[r2SCAN+rVV10, harmonic] LiYPtSn in F-43m: single-axis r.m.s. atomic displacement √⟨u²⟩ of Sn at T = 298 K (r2SCAN with van der Waals correction) = 0.0731 angstrom